Calculated properties

At the r2SCAN meta-GGA level, Nb2Ru (I4/mmm) shows a unit-cell volume (6 atoms) of 99.27 Å³ and a volume per atom of 16.54 Å³.
At the PET-MAD-S 1.6 (machine-learned potential) level, platinum monogermanide (PtGe) (P-3m1) shows a unit cell volume of 161.6 Å³ and a number of atoms in the cell of 8.
At the r2SCAN meta-GGA level, CaV4CoInSi (Cmcm) shows a unit cell volume (128 atoms) of 2186 Å³.
At the HSE06 hybrid DFT level, PdPtSb2 (P-3m1) shows a cell volume V (Z = 1) of 82.11 Å³.
At the PW91 level, baddeleyite-type hafnium dioxide shows a volume of the conventional unit cell of 140.0 Å³ and a number of formula units Z of 4.
According to r2SCAN+D3(BJ), P4O2S2TeSe (Cm) has a unit cell volume of 384.6 Å³ and a number of formula units Z of 2.
According to r2SCAN meta-GGA, Ti2N2S (P-3m1) has a unit cell volume (5 atoms) of 60.52 Å³.
According to DFT (PBEsol), BeZnGeSiAs4 (I-4) has a unit cell volume (Z = 2) of 327.4 Å³.
According to PET-OMat-S (machine-learned potential), Ga4BAs4Sb (R3m) has a conventional cell volume (hexagonal axes) of 688.4 Å³, a number of formula units Z of 3 and a volume per atom of 22.95 Å³.
At the MACE-MPA-0 (machine-learned potential) level, Li2CdSnPb2 (R3m) shows a unit cell volume (hexagonal axes, Z = 3) of 451.0 Å³ and a volume per atom of 25.05 Å³.
At the HSE06+D3 level, C34H44 (P-1) shows a conventional cell volume of 644.3 Å³, a number of formula units Z of 1 and a volume per atom of 8.260 Å³.
At the CAM-B3LYP level, ordered In0.8Ga0.2N (R-3m) shows a unit-cell volume (hexagonal axes) of 355.0 Å³ and a number of atoms in the cell of 30.
According to DFT-LDA, elemental selenium (Se) (C222_1) (remark: doubtful: it relaxed to a cell whose proportions differ from the given one's by over 8%) has a volume of the conventional unit cell of 196.5 Å³ and a number of atoms in the cell of 8.
According to DFT (PBEsol), Ti2TaNiPd2Ge3 (Amm2) has a unit-cell volume of 265.5 Å³, a number of formula units Z of 2 and a volume per atom of 14.75 Å³.
At the CHGNet 0.3.0 (machine-learned potential) level, wurtzite zinc telluride (P6_3mc) shows a volume of the unit cell of 118.5 Å³ and a number of formula units Z of 2.
According to PET-OMat-S (machine-learned potential), ordered Sc0.5Al0.5N (R-3m) has a unit cell volume (hexagonal axes) of 239.7 Å³ and a number of atoms in the cell of 24.
At the r2SCAN meta-GGA level, Ti5Fe3 (P4/mmm) shows a unit-cell volume (8 atoms) of 109.6 Å³.
At the r2SCAN meta-GGA level, Mg2SnGeN4 (I-42m) shows a unit cell volume (16 atoms) of 203.4 Å³ and a volume per atom of 12.71 Å³.
At the PET-MAD-S 1.6 (machine-learned potential) level, Zr2Ti3VC6 (P4/mmm) shows a conventional cell volume (Z = 1) of 133.2 Å³.
According to r2SCAN meta-GGA, Co5Al3 (I4/mmm) has a unit cell volume (32 atoms) of 365.8 Å³ and a volume per atom of 11.43 Å³.
According to PET-OMAD-S (machine-learned potential), TiNbN2 (P4/mmm) has a unit cell volume (Z = 1) of 39.88 Å³.
According to DFT (PBEsol), Ti3Al4 (I4/mmm) has a unit cell volume of 223.6 Å³ and a number of formula units Z of 2.
At the OFR2 level, AsPO4 (Cmcm) shows a unit cell volume (Z = 4) of 308.3 Å³.
At the LAK level, La2AgPbSb4 (P-4m2) shows a cell volume of 250.4 Å³ and a number of atoms in the cell of 8.
According to DFT (PBEsol), Gd4BiSbS4 (P4/mmm) has a unit cell volume (10 atoms) of 263.9 Å³.
At the r2SCAN+rVV10 level, CsBa3O(N3)2F3 (C2/m) shows a volume of the unit cell (56 atoms) of 1086 Å³.
At the r2SCAN meta-GGA level, HfTiZn2 (P4/mmm) shows a unit cell volume (4 atoms) of 65.64 Å³ and a volume per atom of 16.41 Å³.
According to r2SCANh, CsAgCl3 (I4/mmm) has a unit-cell volume of 571.8 Å³ and a number of formula units Z of 4.
At the MACE-MPA-0 (machine-learned potential) level, VMoN2 (P-3m1) shows a unit-cell volume of 38.10 Å³ and a number of atoms in the cell of 4.
At the r2SCAN meta-GGA level, Zr4RhCu (Cmmm) shows a cell volume (Z = 2) of 231.6 Å³.
At the r2SCAN meta-GGA level, HfZr2C (R3m) shows a unit cell volume (hexagonal axes) of 1783 Å³ and a number of formula units Z of 24.
At the WC level, Mg5ZnO6 (R32) shows a cell volume (hexagonal axes, Z = 3) of 407.5 Å³.